rigid-ion Morse (force field) predicts that MgSiO3 (C2/m) has a unit cell volume of 203.1 Å³ and a number of atoms in the cell of 20. r2SCAN gives BaMg$_2$ZnGe (I4mm, tetragonal) a unit cell volume (Z = 2) of 251.8 Å³ and a volume per atom of 25.18 Å³. r2SCAN predicts that Sc4NiAg3 (P4/mmm) has a conventional cell volume (8 atoms) of 150.3 Å³. WC gives Ti4GePN2 (P-6m2) a volume of the unit cell (8 atoms) of 97.99 Å³.